Calculated properties

Calculations on MgPd2Al in Fm-3m with r2SCAN yield an average Bader volume of Mg of 5.1 Å³, an average Bader volume of Pd of 22.9 Å³ and an average Bader volume of Al of 8.3 Å³. With BEEF-vdW, we obtain for a slab model of the (100) surface of Co3PtNi2 (thickness ≈ 11 Å, indices referred to the ordered cell, Cu substituted for the outermost Ni) a magnetic moment per atom of 1.07 μB per atom. With PBEsol+DMFT, we obtain for cobalt hexafluorozirconate in R-3 a largest screened d-shell local moment in the paramagnetic phase of 2.922 Bohr magnetons and a maximum instantaneous local moment of a d shell of 2.936 Bohr magnetons. Calculations on amorphous Se50Ge31As19 with r2SCAN+rVV10 (remark: a learned potential made the glass) yield a high-frequency dielectric constant ε∞ of 9.22 and a static dielectric constant κ of 13.7. Calculations on Ti5NbC5 in C2/m with r2SCAN yield a ρλ figure of merit along the worst transport axis of 19.7 ×10⁻¹⁶ Ω m². Calculations on La3MnAlS7 in P63 with r2SCAN and HSE06 (remark: signs depend on the cell's orientation) yield a piezoelectric constant e14 of -0.05 C/m², a piezoelectric constant e15 of 0.09 C/m², a piezoelectric constant e31 of 0.14 C/m² and a piezoelectric constant e33 of -1.75 C/m². With r2SCAN+rVV10 with HSE06 band edges, we obtain for a N-on-S substitution in Cu2CdGeTe3S in Cm (under the most favorable growth conditions for the defect) a formation energy with the Fermi level at midgap of 2.33 eV. Calculations on PrTaO4 in P21/c (at 300 K) with r2SCAN yield a frequency ω at which the normalized cumulative κL reaches 50% of 65 cm^-1 and a frequency ω at which the normalized cumulative κL reaches 90% of 259 cm^-1. Calculations on a Cd-on-Zn substitution in Mg5ZnO6 in R32 (sublattice concentration 1/4) with r2SCAN yield a calculated width of the largest electronic gap close to EF of 3.217 eV and a calculated E_gap (HOMO-LUMO) of 3.217 eV. Calculations on conduction electrons in TiSn2O6 in P42/mnm with HSE06 + spin-orbit coupling yield a Seebeck coefficient S at room temperature and doping concentration 1e+18 cm⁻³ of -499 uV/K, a Seebeck coefficient S at room temperature and doping concentration 1e+19 cm⁻³ of -303 uV/K, a Seebeck coefficient S at room temperature and doping concentration 1e+20 cm⁻³ of -130 uV/K and a Seebeck coefficient S at room temperature and doping concentration 1e+21 cm⁻³ of -43 uV/K. Calculations on YNi2TaO6 in R3 (using the ScNi2TaO6 cell parameters) with r2SCAN yield a magnetic moment per atom of 0.00 μB per atom. With SOGGA11-X, we obtain for InGa4As5 in I-4m2 (using the InGa4P5 cell parameters) a calculated smallest valence-to-conduction band gap at the same k-point of 3.509 eV. Experimentally, Ga0.8In0.2As (alloy, F-43m) has a band gap of 1.13 eV (film, 300 K, direct, epitaxial single crystal on (100) GaAs, n = 1e17 to 1e18 cm-3, electroreflectance).